First-principles data

According to HSE06+SOC, electron transport in ZnV2O2F8 [P-1, no. 2] (remark: The electrons are so heavy that they may hop rather than move in bands, which the calculation assumes) has a peak relaxation-time-normalized power factor at 300 K of 8.1 ×10¹⁰ W/(m K² s), a peak relaxation-time-normalized power factor at 600 K of 6.9 ×10¹⁰ W/(m K² s) and a peak relaxation-time-normalized power factor at 900 K of 5.2 ×10¹⁰ W/(m K² s).